Simulation summary

Q: What does SevenNet-0 (machine-learned potential) give for Ga4InIrY in P4/mmm?
A: The unit cell volume (Z = 1) is 136.1 Å³.

Task: estimate the PBEsol result for C40 vanadium disilicide.
Answer: unit cell volume 112.0 Å³ and number of formula units Z 3

Task: estimate the MACE-MPA-0+D3(BJ) (machine-learned potential) result for AgCl in P63mc.
Answer: unit cell volume (4 atoms) 107.0 Å³

Task: estimate the r²SCAN+D3(BJ) result for Si2Sb2TeS5 in P1.
Answer: unit cell volume (10 atoms) 249.7 Å³ and volume per atom 24.97 Å³

Q: What does MACE-MPA-0 (machine-learned potential) give for Fe2CoPd in Cmmm?
A: The unit cell volume is 103.3 Å³ and the number of formula units Z is 2.

Task: estimate the optB86b-vdW result for AuRbCl3 in C2/m.
Answer: unit cell volume 575.2 Å³ and number of formula units Z 4

Task: estimate the r²SCAN result for FeWMg2 in P4/nmm.
Answer: unit cell volume 285.8 Å³ and number of atoms in the cell 16

Task: estimate the PBEsol result for Ni4GeSi in R-3m.
Answer: unit cell volume (hexagonal axes) 225.8 Å³ and number of formula units Z 3